DFT results

Calculations on Rb2ZrBr3Cl3 [Fmm2] with B3PW91 (remark: doubtful: it includes the strain energy of another functional's geometry) yield a Rb2ZrBr6–Rb2ZrCl6 mixing energy (Fm-3m endmembers as reference) of 1.284 meV per atom.